Computed values

In2La3Sc (#72) was studied in r2SCAN meta-GGA, where its magnetization M equals 0.37 μ_B/atom.